{"formula": "MgZnO2", "sg": "Pmc21", "case": "(010) surface", "xc": "DFT (r2SCAN)", "valence band maximum below the vacuum level [eV]": 6.51}
{"formula": "SnBaO₂", "sg": "P2₁/c", "case": "(010) face, top layer BaSnO, then O, from the bulk band edges", "xc": "hybrid DFT (HSE06)", "valence band maximum below the vacuum level [eV]": 3.80}